Calculated properties

- BaTeO3 (space group P21/m): G₀W₀@r²SCAN, before the exciton calculated G₀W₀ quasiparticle gap (excitonic effects neglected) 4.78 eV